r2SCAN meta-GGA predicts that monoclinic Al2C2Ta [C2/c, monoclinic] has a unit cell volume of 234.7 Å³, a number of formula units Z of 4 and a volume per atom of 11.73 Å³.
r2SCAN meta-GGA gives monoclinic F12K2RhZn3 [C2/m, monoclinic] a unit cell volume of 569.5 Å³, a number of formula units Z of 2 and a volume per atom of 15.82 Å³.
r2SCAN meta-GGA gives Sc2RuGa3 [R-3m] a unit cell volume (hexagonal axes, Z = 3) of 299.2 Å³.
GFN1-xTB (tight binding) predicts that orthorhombic Ir7Pt [Fmm2, orthorhombic] has a unit cell volume (Z = 4) of 506.3 Å³.
PET-OMat-S (machine-learned potential) predicts that tetragonal AgK2LiO2 [I4/mmm, tetragonal] has a unit cell volume of 245.8 Å³, a number of formula units Z of 2 and a volume per atom of 20.48 Å³.
PBEsol+D3(BJ) gives rhombohedral GaS3Sb3Se3 [R3, rhombohedral] a unit cell volume (hexagonal axes) of 726.8 Å³ and a number of atoms in the cell of 30.
r2SCAN meta-GGA gives tetragonal As2MgRu2 [I4/mmm, tetragonal] a unit cell volume (Z = 2) of 169.8 Å³.
PET-OMAD-S (machine-learned potential) gives Zn3SnTe4 [P4/mmm] a unit cell volume (Z = 1) of 198.2 Å³.
MACE-MPA-0 (machine-learned potential) predicts that orthorhombic InN4Sc2Y [Pmmm, orthorhombic] has a unit cell volume (Z = 1) of 101.6 Å³ and a volume per atom of 12.70 Å³.
MACE-MPA-0 (machine-learned potential) predicts that tetragonal Ba2O6RuSr [I4/m, tetragonal] has a unit cell volume of 322.0 Å³ and a number of atoms in the cell of 20.
LAK predicts that alunite (Al3H6KO14S2) has a unit cell volume (hexagonal axes) of 730.1 Å³ and a number of formula units Z of 3.
HSE06+D3 predicts that ZnGaPS [R3m] has a unit cell volume (hexagonal axes) of 234.2 Å³ and a number of formula units Z of 3.
optB86b-vdW gives orthoferrite SmFeO3 [Pnma, orthorhombic] a unit cell volume of 232.0 Å³ and a number of atoms in the cell of 20.
r2SCAN+rVV10 predicts that monoclinic CrNbTe5 [P2_1/m, monoclinic] has a unit cell volume of 385.6 Å³ and a number of atoms in the cell of 14.
MACE-MPA-0 (machine-learned potential) gives cubic AsCo2Zn [Fm-3m, cubic] a unit cell volume of 194.6 Å³ and a number of atoms in the cell of 16.
r2SCAN+U gives hexagonal perovskite rubidium cobalt trichloride [P6_3/mmc, hexagonal] a unit cell volume of 257.4 Å³ and a number of atoms in the cell of 10.